Computed values

S2TeZn3 in Cc, No. 9, holes in the valence band by HSE06 + SOC → Seebeck coefficient at 300 K (doping 1e+18 per cm³) 466 μV/K, Seebeck coefficient at 300 K (doping 1e+19 per cm³) 275 μV/K, Seebeck coefficient at 300 K (doping 1e+20 per cm³) 128 μV/K, Seebeck coefficient at 300 K (doping 1e+21 per cm³) 45 μV/K
MgNp3O12Rb2 in C2/m, No. 12 by r²SCAN+U → volume 17.3 Å³/atom
BaSrAgBi in F-43m by DFT-HSE06 (remark: doubtful) → calculated smallest direct gap 0.752 eV
AgPd2Y in P4/mmm, No. 123 by DFT-r2SCAN → resistivity times mean free path along worst axis 34.4 ×10⁻¹⁶ Ω m²
Ca3Cu2Ga4 in C2/m, No. 12 by DFT-r2SCAN (remark: metallic, and in good metals electrons carry most of the heat) → bulk over shear modulus 1.51, longitudinal sound speed 4.56 km/s, transverse sound speed 2.70 km/s, mean sound speed 2.99 km/s, Debye temperature 326 K, minimum lattice thermal conductivity 0.74 W/(m K)
K2Ba3Br8 in Cmmm by r²SCAN+rVV10 → energy above hull 93 meV/atom, cohesive energy 3.85 eV/atom, density 3.86 g/cm³
Au6Sc2Y in C2/m, No. 12 by DFT-r2SCAN → states at the Fermi level 0.44 per eV per atom
Ca2Au2Ga3Al in Cm, at 8 GPa by SevenNet-0 (machine-learned potential) → volume 18.5 Å³/atom
P2Pd3Sr in C2/m, No. 12 by r²SCAN, with independent particles → film's extinction coefficient k at 248 nm 1.47, film's refractive index n at 248 nm 1.98
Cr3Mo in Cmcm, No. 63, (110) face, spin-unpolarized by DFT (LDA) → surface energy 3.45 J/m2
Tc2TiV in P4/mmm, No. 123 by DFT-r2SCAN → density 8.63 g/cm³, energy above competing phases -5 meV/atom, cohesive energy 5.98 eV/atom, states at Fermi level 0.65 per eV per atom
Mo2V2W in R-3m, No. 166, (0001) face, d_slab = 13.3 Å by DFT-HSE06 → calculated band gap 0.00 eV
Bi2S4Sn in R-3m, No. 166 by phonons at Γ and the response to a field (r²SCAN+rVV10) → static permittivity, as AMSET was given it 109.6, polar phonon's effective energy 30 meV
Al2CaGe2O8 in P-1, No. 2 by r²SCAN+rVV10 → largest acousto-optic figure of merit for longitudinal sound 1.21 10⁻¹⁵ s³/kg, largest Brillouin figure n⁷p²/ρv 54.8 10⁻⁹ m² s/kg, change of the mean refractive index with pressure 3.30 10⁻³ per GPa, largest stress-optic coefficient 6.72 per TPa
AlCu3Ni3Rh in R3m, No. 160 by DFT-r2SCAN → volume 11.6 Å³/atom
CsRbTlSb in Imm2, (010) surface, 9.3 Å film by DFT-HSE06 → calculated band gap 0.28 eV